Calculated properties

r²SCAN+rVV10 with HSE06 band edges run on K2AgSb [Cmcm], Sr on K's site finished: transition level above valence band (+1/0) = 1.64 eV, transition level below conduction band (+1/0) = 0.05 eV
r²SCAN with HSE06 band edges run on Al1 Li1 O6 Si2 [C2/c, #15], v_O defect, Wyckoff site 8f, x = 0.13, y = 0.27, z = 0.7 (remark: further charges may be stable) finished: transition level above valence band (+2/0) = 3.81 eV, transition level below conduction band (+2/0) = 3.73 eV
HSE06 hybrid DFT run on Cu2HgSnTe2Se2 [C2], interstitial H finished: transition level above valence band (+1/0) = 0.37 eV, transition level below conduction band (+1/0) = 0.00 eV
r²SCAN with HSE06 band edges run on Ba1 O3 Sr2 [P-3m1, #164], La_Sr defect (remark: further charges may be stable) finished: transition level above valence band (+1/0) = 4.14 eV, transition level below conduction band (+1/0) = 0.01 eV
r²SCAN with HSE06 band edges run on Cu1 K1 Se3 Zr1 [Cmcm, #63], Al_Zr defect finished: transition level above valence band (0/-1) = 0.00 eV, transition level below conduction band (0/-1) = 1.01 eV
HSE06 hybrid DFT run on Ba3Al3As5 [R-3c], Al vacancy, site 18e at 0.27 0 0.25 finished: transition level above valence band (-1/-3) = 1.23 eV, transition level below conduction band (-1/-3) = 0.72 eV
HSE06 hybrid DFT run on O14 P5 Sb1 [Pnma, #62], Sn_Sb defect finished: transition level above valence band (+1/0) = 2.39 eV, transition level below conduction band (+1/0) = 3.93 eV, transition level above valence band (0/-1) = 2.66 eV, transition level below conduction band (0/-1) = 3.66 eV
r²SCAN+rVV10 with HSE06 band edges run on AgCuZnSnSe4 [I-4], Pr on Ag's site (remark: further charges may be stable; 4f levels left out) finished: transition level above valence band (+2/+1) = 0.54 eV, transition level below conduction band (+2/+1) = 0.24 eV, transition level above valence band (+1/0) = 0.56 eV, transition level below conduction band (+1/0) = 0.23 eV